- monoclinic K2Au2Se3 (No. 15): r²SCAN+rVV10 number of electrons in occupied 3p states per K atom 6.0, occupied K 3p band center relative to the valence band maximum -13.60 eV, number of electrons in occupied 5d states per Au atom 9.6, occupied Au 5d band center relative to the valence band maximum -3.20 eV, number of electrons in occupied 4p states per Se atom 4.6, occupied Se 4p band center relative to the valence band maximum -2.28 eV
- monoclinic GaSAt (No. 14): r²SCAN+rVV10 number of electrons in occupied 4s states per Ga atom 1.0, occupied Ga 4s band center relative to the valence band maximum -7.45 eV, number of electrons in occupied 4p states per Ga atom 1.7, number of electrons in occupied 3p states per S atom 4.5, occupied S 3p band center relative to the valence band maximum -3.54 eV, number of electrons in occupied 6p states per At atom 5.1
- hexagonal SrNi2Pt3 (No. 191): DFT (r2SCAN) number of electrons in occupied 3d states per Ni atom 8.8, centroid of the occupied Ni 3d PDOS (EF = 0) -1.55 eV, number of electrons in occupied 5d states per Pt atom 9.1, centroid of the occupied Pt 5d PDOS (EF = 0) -3.45 eV
- K2MnU3O11 (R-3c): r²SCAN+U number of electrons in occupied 3p states per K atom 6.0, occupied K 3p band center relative to the valence band maximum -12.03 eV, number of electrons in occupied 3d states per Mn atom 5.1, occupied Mn 3d band center relative to the valence band maximum -2.15 eV, number of electrons in occupied 6d states per U atom 1.7, occupied U 6d band center relative to the valence band maximum -3.86 eV
- Sr2MgIrO6 (I4/m): DFT (r2SCAN) number of electrons in occupied 5d states per Ir atom 6.0, occupied Ir 5d band center relative to the valence band maximum -5.37 eV, number of electrons in occupied 2p states per O atom 5.1, occupied O 2p band center relative to the valence band maximum -2.96 eV
- cubic La2Y2Au3 (No. 199): DFT (r2SCAN) number of electrons in occupied 5d states per La atom 2.4, centroid of the occupied La 5d PDOS (EF = 0) -2.07 eV, number of electrons in occupied 4f states per La atom 0.2, centroid of the occupied La 4f PDOS (EF = 0) -1.96 eV, number of electrons in occupied 4d states per Y atom 1.9, centroid of the occupied Y 4d PDOS (EF = 0) -2.04 eV
- hexagonal Hf3NiPdAuAl3 (No. 174): DFT (r2SCAN) number of electrons in occupied 5d states per Au atom 9.4, centroid of the occupied Au 5d PDOS (EF = 0) -6.01 eV, number of electrons in occupied 3p states per Al atom 2.5, centroid of the occupied Al 3p PDOS (EF = 0) -3.30 eV
- Ni-MOF-74 (C8H2Ni2O6): r²SCAN+rVV10 number of electrons in occupied 3d states per Ni atom 8.2, occupied Ni 3d band center relative to the valence band maximum -2.40 eV, number of electrons in occupied 1s states per H atom 0.7, occupied H 1s band center relative to the valence band maximum -6.21 eV, number of electrons in occupied 2p states per C atom 2.3, occupied C 2p band center relative to the valence band maximum -5.66 eV
- monoclinic NaCo2AlF8 (No. 10): r²SCAN+U number of electrons in occupied 3d states per Co atom 7.1, occupied Co 3d band center relative to the valence band maximum -2.13 eV, number of electrons in occupied 3p states per Al atom 0.5, occupied Al 3p band center relative to the valence band maximum -5.50 eV, number of electrons in occupied 2p states per F atom 5.7, occupied F 2p band center relative to the valence band maximum -3.96 eV
- orthorhombic La2CoRhGe4 (No. 38): DFT (r2SCAN) number of electrons in occupied 5d states per La atom 2.2, centroid of the occupied La 5d PDOS (EF = 0) -2.58 eV, number of electrons in occupied 4f states per La atom 0.2, centroid of the occupied La 4f PDOS (EF = 0) -1.68 eV, number of electrons in occupied 3d states per Co atom 7.9, centroid of the occupied Co 3d PDOS (EF = 0) -1.67 eV
- rhombohedral K7SrBi2B15O30 (No. 155): DFT (r2SCAN) number of electrons in occupied 3p states per K atom 6.0, occupied K 3p band center relative to the valence band maximum -12.60 eV, number of electrons in occupied 6s states per Bi atom 1.8, occupied Bi 6s band center relative to the valence band maximum -8.08 eV, number of electrons in occupied 6p states per Bi atom 1.2, occupied Bi 6p band center relative to the valence band maximum -4.57 eV
- Sc6Sn2BiTe3 (C2/m): r²SCAN+rVV10 number of electrons in occupied 6s states per Bi atom 1.7, centroid of the occupied Bi 6s PDOS (EF = 0) -11.45 eV, number of electrons in occupied 6p states per Bi atom 4.0, centroid of the occupied Bi 6p PDOS (EF = 0) -2.85 eV, number of electrons in occupied 5s states per Te atom 1.7, centroid of the occupied Te 5s PDOS (EF = 0) -12.49 eV